Simulation summary

NbW4Mo (C2/m), at 2 GPa / PET-OMAD-S (machine-learned potential) / lowest q = 0 optical phonon frequency ν_opt (minus sign if imaginary): 146.1 cm⁻¹
beta1-Cu3Al, under biaxial strain of -1.5% in the (110) plane / r2SCAN meta-GGA / V/N: 12 Å³ per atom
AgInGa4Te8 (C2) / r2SCAN+rVV10 / energy separation between the two highest valence bands: 0.03 eV
LaInGe2 (P4/mmm) / r2SCAN meta-GGA / shear modulus of elasticity: 36.7 GPa / Young modulus: 93.1 GPa / lateral contraction ratio ν: 0.27 / volumetric mass density: 7.04 g/cm^3 / incompressibility K: 67.2 GPa / universal anisotropy index A^U: 0.12
Tl2CuHgCl6 (C2/m) / r2SCAN+rVV10 / m*_h,b: 3.6 m₀ / hole mass 16° off the c-axis: 14 m₀ / hole effective mass at 16 degrees from the direction perpendicular to the bc plane: 37 m₀
Ba2TiO3(TeO3) (R3) / r2SCAN + spin-orbit coupling / magnitude of the valence-band spin splitting: 0.00 meV / conduction-band spin splitting Δ_c: 18 meV / linear spin-splitting coefficient of the conduction band: 0.20 eV Å
NaBaPS4 (P2_1/m) / r2SCAN+rVV10 / volumetric mass density: 2.88 g/cm^3
BaVF4 (Cmcm) / r2SCAN+U / main component V_zz of the EFG tensor at Ba: 10.6 ×10²¹ V/m² / EFG asymmetry (Ba): 0.59 / magnitude of the Ba quadrupole coupling constant: 60.4 MHz / highest Ba NQR frequency: 31.9 MHz / main component V_zz of the EFG tensor at V: 2.61 ×10²¹ V/m² / EFG asymmetry (V): 0.11
Pd4Cu5Zn (R3m) / r2SCAN meta-GGA / heat of formation: -0.2 eV atom⁻¹
Rb2Bi(ClO4)5 (P-1) / r2SCAN shifted to the HSE06 gap + spin-orbit coupling / refractive index at 589 nm for light polarized at 31° to b: 1.65 / RI at 589 nm (59° from the c axis): 1.67 / RI at 589 nm (31° from the c axis): 1.68
Hf5ZrN6 (C2/m) / r2SCAN meta-GGA / N(E_F) with SOC: 0.29 per eV per atom / E_coh (SOC): 7.26 eV atom⁻¹
Rb4Li4Te3Se (I4mm) / PET-OMat-S (machine-learned potential) / G_H: 11.01 GPa / Young's modulus (Voigt–Reuss–Hill average): 27.33 GPa / max. Γ phonon freq. (computed cell): 317.1 cm⁻¹ / E_mix (ref. RbLiTe and RbLiSe, both P4/nmm): 6.855 meV per atom / isotropic Poisson ratio (VRH): 0.242 / speed of sound (longitudinal, polycrystalline): 2.981 km s⁻¹
Cs2TlCl5 (I4mm) / B3PW91 / calculated E_g (direct): 4.029 eV / median optical transition energy: 10.96 eV
CaTiTeO6 (P312) / r2SCAN meta-GGA / heat of formation: -2.4 eV atom⁻¹
KHg2PdF8 (P-1) / r2SCAN meta-GGA / Pd spin moment magnitude (with SOC): 0.62 Bohr magnetons
AgCuCdSiTe4 (I-4) / r2SCAN meta-GGA / V/N: 30 Å³ per atom
Sc2ZrGa9 (P4/mmm) / r2SCAN meta-GGA / shortest Ga–Ga bond length: 2.86 Å / Sc–Ga nearest-neighbor distance: 2.86 Å / Zr–Ga nearest-neighbor distance: 2.89 Å
Ni9Au2O13 (P2/m) / r2SCAN meta-GGA (remark: the magnetic order is undecided) / total magnetic moment per atom: 0.0 μB/atom
β-bismuth tetratitanate, neutral vacant Ti site (VTi), Wyckoff position 4i (0.12, 0, 0.53), Ti-rich limit / r2SCAN meta-GGA / unrelaxed defect formation energy: 17.15 eV / total magnetic moment change ΔM: 2 Bohr magnetons
InAl3As4 (P-43m), Mg-on-In substitution (MgIn) / HSE06 hybrid DFT / charge-state transition level (0/-) referenced to the VBM: 0.09 eV / charge-state transition level (0/-) under the CBM: 2.09 eV
marcasite ferrous disulfide, absolute temperature 300 K / r2SCAN meta-GGA / median mean free path of heat carriers: 59 nm / median phonon group velocity (heat-carrying modes): 4.1 km s⁻¹ / median phonon scattering time for heat-carrying modes: 15 ps
Mn2CrSbO6 (P2_1/c) / r2SCAN+U / hole effective mass at 27° from the a axis: 2.6 m₀ / m*_h,b: 4.3 m₀ / hole effective mass at 27° from the normal to the ab plane: 5.1 m₀
ZnSi3P2 (C2) / LAK / total magnetic moment per atom: 0.0 μB/atom
alpha-trizinc diphosphide (P4_2/nmc), Ir-on-Zn substitution (IrZn) (site 1 of 3), substitution level 1/24 / PET-MAD-S 1.6 (machine-learned potential) / ΔE_sub: 1.3 eV